Task: estimate the DFT (r2SCAN) result for Nb₃Bi₂ (space group No. 139).
Answer: energy of formation -0.07 eV/atom

Q: What does MACE-MPA-0 (machine-learned potential) give for Hf₃SnSi₂Ge₂O₁₆ (space group No. 25)?
A: The volume is 10.7 Å³/atom.

Task: estimate the r2SCAN+rVV10 result for Cs2I3Br (space group C2/m).
Answer: lowest optical vibration at Γ 26 cm⁻¹ and highest vibration at Γ, with the longitudinal shift 168 cm⁻¹

Q: What does SCAN give for half-Heusler HfNiSi (remark: without LO-TO splitting)?
A: The top optical phonon is 311 cm-1.